Calculated properties

| Compound | Symmetry | Method | Remark | Result |
|---|---|---|---|---|
| Ba2ZrMnO6 | Fm-3m | AM05+U+SOC | not the ground state | computed band gap 1.3 eV |
| Cu2AgAl2 | P4/mbm | DFT (r2SCAN) | - | unscreened plasma energy of free electrons 5.67 eV; least unscreened plasma energy over polarisations 5.42 eV; lowest plasmon 15.71 eV; plasmonic quality −ε1/ε2 at 633 nm 0.52; sunlight absorbed by an opaque piece 29 %; daylight through a 10 nm film 12 % |